According to DFT (r2SCAN), Hf4Rh7Ga6 (space group Im-3m) has a cell volume (34 atoms) of 536.2 Å³.
According to r2SCAN+rVV10, Au2CmBr5 (space group Pmmn) has a cell volume of 473.0 Å³ and a number of atoms in the cell of 16.
According to DFT (r2SCAN), BaAg2As2 (space group I4/mmm) has a cell volume of 235.5 Å³ and a number of formula units Z of 2.
According to DFT (r2SCAN), Sc2Ni2Tl (space group P4/mbm) has a cell volume (10 atoms) of 170.6 Å³ and a volume per atom of 17.06 Å³.
According to PET-OMat-S (machine-learned potential), VOsSb (space group F-43m) has a cell volume of 225.4 Å³, a number of atoms in the cell of 12 and a volume per atom of 18.78 Å³.
At the DFT (PBEsol) level, AgPt (space group P4/mmm) shows a cell volume (Z = 1) of 31.42 Å³.
According to optB88-vdW, ordered KCl0.6Br0.4 (space group Immm) has a cell volume (20 atoms) of 657.2 Å³.
At the PET-OMAD-S (machine-learned potential) level, Ag (space group Fm-3m) shows a cell volume of 66.41 Å³ and a number of atoms in the cell of 4.